DFT results

compound, symmetry, method, me* [mₑ]
Cd2SnSiAsSb3, P1, HISS, 0.06
SrCaTi2Ge2O10, P2_1, DFT-r2SCAN, 1.60